Simulation summary

HfP2 (space group Pnma); r2SCAN meta-GGA; shear modulus 94.0 GPa; Young's modulus 229 GPa; Poisson ratio 0.22; density 8.11 g/cm³; hydrostatic bulk modulus 136 GPa; universal anisotropy index 0.17; vs experimental value: density 8.165 g/cm³ (X-ray)
trigonal AuPd2CuSn2 (space group P3m1, trigonal), -0.5% axial strain in the [1-100] direction; HSE06 hybrid DFT; volume 17.0 Å³/atom
hexagonal Nb3GaC2 (space group P63/mmc, hexagonal); r²SCAN with the coupling to phonons; Sommerfeld coefficient γ in r2SCAN, with any correction for spin-orbit coupling 6.64 mJ/(mol K²)
zinc-blende GaAs (space group F-43m); HSEsol; TO phonon at Γ 275 cm⁻¹; vs experimental value: zone-centre TO phonon 8.1 THz, or 270 cm⁻¹